Calculated properties

Calculations on substitutional F on the O site neighboring substitutional Zr on the Hf site in monoclinic HfO2 with HSE06 (remark: shallow levels aren't counted) yield a most positive stable charge state of 1 e and a lowest charge at which the defect is stable of -1 e.

With HSE06, we obtain for substitutional S neighboring substitutional S in C (Fd-3m) (remark: S_C–S_C(+3) may not be converged; shallow levels aren't counted) a most positive stable charge state of 3 e.

With HSE06, we obtain for substitutional Ge on the Al site in corundum (Al2O3) (remark: shallow levels aren't counted) a most positive stable charge state of 1 e.

With HSE06, we obtain for a Si antisite on the N site neighboring a N vacancy defect in β-Si3N4 (remark: shallow levels aren't counted) a most positive stable charge state of 3 e and a lowest charge at which the defect is stable of -3 e.

With HSE06, we obtain for substitutional Ge on the Y site neighboring substitutional Si on the Y site in cubic Y2O3 (remark: the host may rearrange around Ge_Y–Si_Y(+4); shallow levels aren't counted) a most positive stable charge state of 4 e.

Calculations on substitutional Si on the Ga site neighboring an O vacancy defect in InGaZnO4 (P2/m) (ordered alloy phase) with HSE06 (remark: shallow levels aren't counted) yield a most positive stable charge state of 3 e and a lowest charge at which the defect is stable of 1 e.

With HSE06, we obtain for O vacancy in HfSiO4 (I41/amd) (remark: shallow levels aren't counted) a most positive stable charge state of 2 e.

Calculations on substitutional Be on the B site neighboring a N antisite on the B site in h-BN (P6_3/mmc) with HSE06 (remark: shallow levels aren't counted) yield a most positive stable charge state of 1 e and a lowest charge at which the defect is stable of -1 e.

Calculations on substitutional O on the C site neighboring H at an interstitial site in 4H-SiC with HSE06 (remark: shallow levels aren't counted) yield a most positive stable charge state of 3 e and a lowest charge at which the defect is stable of -1 e.

With HSE06, we obtain for Zr on Al's site next to Zr on Al's site in wurtzite AlN (P63mc) (remark: shallow levels aren't counted) a most positive stable charge state of 2 e and a lowest charge at which the defect is stable of -2 e.

With HSE06, we obtain for O on As's site next to O on As's site in zinc-blende GaAs (F-43m) (remark: shallow levels aren't counted) a most positive stable charge state of 2 e.

Calculations on O vacancy in wurtzite ZnO (P63mc) with HSE06 (remark: shallow levels aren't counted) yield a most positive stable charge state of 2 e and a lowest charge at which the defect is stable of 0 e.